formula & symmetry & system & functional & remark & result & observed \\
\hline
Sr3Rh2O7 & Ccce & - & DFT (r2SCAN) & - & resistivity times mean free path along worst axis 638 ×10⁻¹⁶ Ω m²; spin polarisation of current -100 % & - \\
InGaO$_{3}$(0001) [P6$_{3}$/mmc] with an YN(100) [Fm-3m] overlayer, lattice match 2 & - & - & r2SCAN+rVV10 & - & work of separation 1.29 J/m²; shortest distance across 1.97 Å; interface dipole -1.05 eV & - \\
KLaMgBr$_{6}$ & P-31c & - & hybrid DFT (HSE06) & - & theoretical least direct gap 5.42 eV; theoretical band gap with spin-orbit coupling 5.30 eV; theoretical least direct gap with spin-orbit coupling 5.30 eV & - \\
Cu4Ni & C2/m & on the lattice of Cu4Al & DFT (PBEsol) & - & phonon-limited resistivity at 300 K 2.8 μΩ cm & unstrained Cu0.8Ni0.2 (alloy, Fm-3m): resistivity 26 μΩ cm (295 K, as received) \\
YPdAl3 & Pnma & - & DFT (r2SCAN) & - & theoretical band gap 0.00 eV & - \\
La$_{2}$Ir & Pnma & - & DFT (r2SCAN) & - & unscreened plasma energy of free electrons 2.90 eV; least unscreened plasma energy over polarisations 2.53 eV; lowest plasmon 10.66 eV; sunlight absorbed by an opaque piece 48 %; daylight through a 10 nm film 30 %; width of hyperbolic range 0.00 eV & - \\
double perovskite Ba$_{2}$ZnMoO$_{6}$ & - & point defect N$_{\mathrm{O}}$ & hybrid DFT (HSE06) & - & transition level above valence band (+3/+2) 1.42 eV; transition level below conduction band (+3/+2) 2.21 eV & - \\
BiZr2O2 & I4/mmm & (101) surface, ending in Zr over O & DFT (r2SCAN) & - & work function 2.42 eV & - \\
AgCu$_{2}$ & C2/m & - & r2SCAN+SOC & - & density of states within about 0.4 eV of the Fermi level 0.294 states/eV per atom & - \\
RuNi2Cu & P4/mmm & (110) surface, 7.3 Å film & DFT (LDA) & doubtful & density of states within about 0.2 eV of the Fermi level 1.361 states/eV per atom & - \\
BaRhSn$_{2}$Ge & I4mm & - & DFT (r2SCAN) & - & interband ε2 (3 eV) 13; interband ε2 (5 eV) 7.5 & - \\
crystalline MoZrC2 on amorphous ZrO2 & - & - & r2SCAN with HSE06 band edges & a learned potential made the glass; doubtful & hole barrier 3.643 eV & - \\
Sr$_{2}$PbSnTe$_{4}$ & R-3m & - & r2SCAN+rVV10 & - & bulk modulus 40 GPa & - \\
SrCdAsI & R-3m & - & r2SCAN+rVV10 shifted to the HSE06 gap & - & refractive index at 589 nm (across c) 3.16; refractive index at 589 nm (along c) 2.81 & - \\
BaPd$_{2}$S$_{3}$ & P4$_{1}$2$_{1}$2 & - & r2SCAN shifted to the HSE06 gap & - & theoretical onset above band gap 0.47 eV; onset of direct absorption at 10 per μm 2.57 eV; direct absorption at 589 nm 0.00 per μm; efficiency of an ideal solar cell 0.5 μm thick by direct absorption 13.0 % & - \\
TaMoS2Se2 & P2/m & - & r2SCAN+D3(BJ) & - & density of states within about 0.4 eV of the Fermi level 0.472 states/eV per atom & - \\
Ca$_{2}$MgReN$_{4}$ & Pmn2$_{1}$ & - & DFT (r2SCAN) & - & mean electron mass 2.40 m_e & - \\
NaAu2Ga4 & Pnma & - & DFT (r2SCAN) & - & interband ε2 (3 eV) 13; interband ε2 (5 eV) 4.0 & - \\
Li24Nb7WO32 & Cm & - & HSEsol & the magnetic order is undecided & net moment 0.02 μB/atom & - \\
WMo2Se2S4 & P3m1 & - & r2SCAN+rVV10 & - & electrons per atom (filled shells, W 5d) 4.9; electrons per atom (filled shells, Mo 4d) 5.2; band centre from the valence band top (filled shells, Mo 4d) -3.28 eV; electrons per atom (filled shells, Se 4p) 4.2; band centre from the valence band top (filled shells, Se 4p) -3.34 eV; electrons per atom (filled shells, S 3p) 4.3 & - \\
glassy Si-doped GeO$_{2}$ (13 cation % Si) & - & - & r2SCAN with HSE06's shift & a learned potential made the glass & theoretical Tauc gap 5.153 eV; refractive index at 633 nm 1.606 & - \\
SrIn$_{2}$ & P6$_{3}$/mmc & - & DFT (r2SCAN) & - & superconducting temperature at other mu star (0.10) 0.00 K; superconducting temperature at other mu star (0.16) 0.00 K & - \\
V$_{2}$MoTe$_{6}$ & C2/m & - & r2SCAN+rVV10 & - & states at the Fermi level 0.34 per eV per atom & - \\
YbMnGe & Pnma & - & DFT (r2SCAN) & - & elastic constant (C11) 137 GPa; elastic constant (C12) 30.0 GPa; elastic constant (C13) 35.1 GPa; elastic constant (C22) 127 GPa; elastic constant (C23) 52.2 GPa; elastic constant (C33) 98.5 GPa & - \\